First-principles data

AgP2O6 (Cmcm) / r2SCAN / Neel temperature 110 K / mean field temperature 254 K / Curie Weiss temperature -254 K / magnon bandwidth 148 meV / fastest magnon speed 110 km/s
theta-Al$_2$O$_3$(100) surface, slab thickness = 17.2 Å / LDA (remark: doubtful: it includes the strain energy of another functional's geometry) / surface energy 1.0 J/m2 [experimental value: Al2O3 (phase not stated): mean surface energy = 0.9 J/m²]